## LiSrP (P-6m2), -1.2% biaxial strain in the (11-20) plane
PBEsol results
lowest zone-center optical phonon frequency (negative if imaginary): 135.6 cm-1

## RbF2 (I4/mmm), +3% uniaxial strain along [100], other dimensions held
HSE06 results
lowest zone-center optical phonon frequency (negative if imaginary): -50.20 cm-1

## In₄NP₃ (R3m), +3% biaxial strain in the (0001) plane
PET-OMAD-S (machine-learned potential) results
lowest zone-center optical phonon frequency (negative if imaginary): 42.46 cm-1

## LuMoO₄I (C2/m)
PET-MAD-S 1.6 (machine-learned potential) results
lowest zone-center optical phonon frequency (negative if imaginary): 32.90 cm-1